Simulation summary

Compound & Symmetry & Functional & Result \\
\hline
Bi$_{2}$Sn$_{3}$ & P-3m1 & GGA-PBEsol & volume of the unit cell (5 atoms) 169.5 Å³ \\
Re$_{2}$Lu$_{2}$Si$_{2}$C & C2/m & r²SCAN & volume of the unit cell 228.9 Å³; number of atoms in the cell 14 \\
Ti$_{4}$Bi$_{2}$NaKO$_{12}$ & R3 & r²SCAN & volume of the unit cell (hexagonal axes) 722.4 Å³; number of atoms in the cell 60 \\
Sn4TeSe3 & Cmc21 & r2SCAN+rVV10 & volume of the unit cell (32 atoms) 918.7 Å³; volume per atom 28.71 Å³ \\
MgBa$_{4}$Se$_{5}$ & R-3m & GGA-PBEsol & volume of the unit cell (hexagonal axes) 953.5 Å³; number of formula units Z 3; volume per atom 31.78 Å³ \\
romarchite (SnO) & - & r2SCAN+rVV10 & volume of the unit cell (4 atoms) 68.96 Å³ \\
Al$_{3}$GaSbAs$_{3}$ & P3m1 & GGA-PBEsol & volume of the unit cell 195.3 Å³; number of atoms in the cell 8 \\
InBiS$_{2}$ & Pmc2$_{1}$ & r2SCAN+rVV10 & volume of the unit cell (8 atoms) 203.4 Å³ \\